Calculated properties

PBEsol gives AgNaTe (P63/mmc) (remark: doubtful: the gap is so narrow that the bands may be inverted) a hole mass (harmonic mean over directions) of 0.065 m_e.